{"formula": "Zr₃Al₃C₅(0001) deposited on lanthanum indate (110)", "xc": "r²SCAN+rVV10", "remark": "this method failed a lab check: work of separation", "interface separation energy [J m⁻²]": 2.60}
{"formula": "molybdenum(100) deposited on hexagonal gallium nitride (10-10)", "xc": "r²SCAN+rVV10", "remark": "this method failed a lab check: work of separation", "interface separation energy [J m⁻²]": 2.98}
{"formula": "calcium(111) deposited on Nb₃Si(110)", "xc": "r²SCAN+rVV10", "interface separation energy [J m⁻²]": 2.22, "shortest interfacial contact distance [Å]": 3.08, "contact potential [eV]": -1.37}
{"formula": "cobalt monosilicide (110) deposited on CuNbO₃(110)", "xc": "r²SCAN+rVV10", "remark": "this method failed a lab check: work of separation", "interface separation energy [J m⁻²]": 1.31}
{"formula": "nickel disilicide (111) deposited on rhombohedral molybdenum disulfide (0001)", "xc": "r²SCAN+rVV10", "remark": "this method failed a lab check: work of separation", "interface separation energy [J m⁻²]": 0.44}
{"formula": "Hf₃Te₂(001) deposited on titanium nitride (100)", "xc": "r²SCAN+rVV10", "interface separation energy [J m⁻²]": 0.647, "shortest interfacial contact distance [Å]": 3.11, "contact potential [eV]": 1.33}
{"formula": "gold(111) deposited on hafnium oxide (011) [Pbca]", "xc": "r²SCAN+rVV10", "remark": "this method failed a lab check: work of separation", "interface separation energy [J m⁻²]": 0.931}
{"formula": "tetragonal barium titanate (100) deposited on magnesium sulfide (100)", "xc": "r²SCAN+rVV10", "interface separation energy [J m⁻²]": 0.796, "shortest interfacial contact distance [Å]": 2.09, "interface dipole potential [eV]": -0.265}
{"formula": "iridium monosilicide (101) deposited on Ba₃P₁₄(011)", "xc": "r²SCAN+rVV10", "remark": "this method failed a lab check: work of separation", "interface separation energy [J m⁻²]": 0.905}
{"formula": "dimolybdenum carbide (010) deposited on aluminum fluoride (01-12)", "xc": "r²SCAN+rVV10", "remark": "this method failed a lab check: work of separation", "interface separation energy [J m⁻²]": 1.15}
{"formula": "4H silicon carbide (10-10) deposited on zinc gallate (111)", "xc": "r²SCAN+rVV10", "interface separation energy [J m⁻²]": 3.61, "shortest interfacial contact distance [Å]": 1.62, "interface dipole potential [eV]": 2.55}
{"formula": "Fm-3m NbC(100) on Fm-3m KCl(100), fit 2", "xc": "r²SCAN+rVV10", "remark": "this method failed a lab check: work of separation", "interface separation energy [J m⁻²]": 0.348}
{"formula": "nickel(001) on zircon-type zirconium silicate (101)", "xc": "r²SCAN+rVV10", "remark": "this method failed a lab check: a work of adhesion's change between two substrates", "work of interfacial separation per unit area [J m⁻²]": 1.53, "W_adh (upper limit 2 × metal surface energy) [J m⁻²]": 1.53, "θc [deg]": 118}
{"formula": "antimony(0001) deposited on tungsten disilicide (001)", "xc": "r²SCAN+rVV10", "interface separation energy [J m⁻²]": 1.22, "shortest interfacial contact distance [Å]": 2.58, "contact potential [eV]": -0.09}
{"formula": "Nb₂Se(001) deposited on gold(110)", "xc": "r²SCAN+rVV10", "interface separation energy [J m⁻²]": 1.40, "shortest interfacial contact distance [Å]": 2.69, "contact potential [eV]": -1.45}
{"formula": "chromium(100) deposited on titanium trialuminide (001)", "xc": "r²SCAN+rVV10", "interface separation energy [J m⁻²]": 3.00, "shortest interfacial contact distance [Å]": 2.49, "contact potential [eV]": -0.521}
{"formula": "iron rhodium (111) deposited on copper(111)", "xc": "r²SCAN+rVV10", "interface separation energy [J m⁻²]": 3.44, "shortest interfacial contact distance [Å]": 2.41, "contact potential [eV]": -0.359}
{"formula": "potassium bromide (110) deposited on silicon(110), coincidence cell 2", "xc": "r²SCAN+rVV10", "interface separation energy [J m⁻²]": 0.335, "shortest interfacial contact distance [Å]": 2.47, "interface dipole potential [eV]": -2.19}
{"formula": "ruthenium(10-10) deposited on Mg₃NF₃(100)", "xc": "r²SCAN+rVV10", "remark": "this method failed a lab check: work of separation", "interface separation energy [J m⁻²]": 1.92}
{"formula": "nickel(001) on Pt-terminated delafossite-type PtCoO₂(0001)", "xc": "r²SCAN+rVV10", "work of interfacial separation per unit area [J m⁻²]": 5.47, "W_adh (upper limit 2 × metal surface energy) [J m⁻²]": 5.47, "θc [deg]": 29, "interfacial spacing d [Å]": 2.02}
{"formula": "Cmcm Fe3Al2Si4(010) on I4/m Ti5Se4(100)", "xc": "r²SCAN+rVV10", "interface separation energy [J m⁻²]": 2.16, "shortest interfacial contact distance [Å]": 2.28, "contact potential [eV]": 0.694}
{"formula": "Pnma Bi2S3(100) on F-43m YNiBi(110)", "xc": "r²SCAN+rVV10", "interface separation energy [J m⁻²]": 1.33, "shortest interfacial contact distance [Å]": 2.26}
{"formula": "Pnma ZrPtGe(101) on Cmcm Y3Ge4(001)", "xc": "r²SCAN+rVV10", "interface separation energy [J m⁻²]": 3.13, "shortest interfacial contact distance [Å]": 2.60, "contact potential [eV]": 0.82}
{"formula": "PrPt₂(110) deposited on yttrium fluoride (010)", "xc": "r²SCAN+rVV10", "remark": "this method failed a lab check: work of separation", "interface separation energy [J m⁻²]": 0.97}
{"formula": "sodium fluoride (100) deposited on ruthenium diantimonide (101)", "xc": "r²SCAN+rVV10", "interface separation energy [J m⁻²]": 0.269, "shortest interfacial contact distance [Å]": 2.55, "interface dipole potential [eV]": -0.962}
{"formula": "hexagonal yttrium disilicide (10-10) deposited on AlGaAs₂(100) [zincblende (110)], coincidence cell 3", "xc": "r²SCAN+rVV10", "remark": "this method failed a lab check: work of separation", "interface separation energy [J m⁻²]": 0.994}
{"formula": "calcium oxide (100) deposited on phosphorus(010)", "xc": "r²SCAN+rVV10", "interface separation energy [J m⁻²]": 0.443, "shortest interfacial contact distance [Å]": 3.23, "interface dipole potential [eV]": -0.570}
{"formula": "Pnma NiSi(001) on R-3c Ga2O3(01-12)", "xc": "r²SCAN+rVV10", "remark": "this method failed a lab check: work of separation", "interface separation energy [J m⁻²]": 1.95}
{"formula": "P63/mcm Nb5N6(0001) on Fm-3m Au(111)", "xc": "r²SCAN+rVV10", "interface separation energy [J m⁻²]": 2.64, "shortest interfacial contact distance [Å]": 2.86, "contact potential [eV]": -1.71}
{"formula": "copper tantalum selenide (110) deposited on lanthanum scandate (100)", "xc": "r²SCAN+rVV10", "interface separation energy [J m⁻²]": 0.873, "shortest interfacial contact distance [Å]": 1.81, "interface dipole potential [eV]": 0.711}
{"formula": "polar orthorhombic zirconia(100) deposited on germanium monosulfide (001)", "xc": "r²SCAN+rVV10", "interface separation energy [J m⁻²]": 0.43, "shortest interfacial contact distance [Å]": 2.01, "interface dipole potential [eV]": 0.04}
{"formula": "SrZn₂P₂(10-11) deposited on barium oxide (100)", "xc": "r²SCAN+rVV10", "interface separation energy [J m⁻²]": 0.923, "shortest interfacial contact distance [Å]": 2.07, "interface dipole potential [eV]": 2.25}